KSn<sub>2</sub>I<sub>5</sub> (I4/mcm) / r2SCAN+rVV10 (remark: has imaginary modes) / most imaginary phonon frequency: -34 cm^-1 / high-frequency edge of the phonon DOS: 151 cm^-1 / highest zone-center longitudinal optical phonon frequency: 150 cm^-1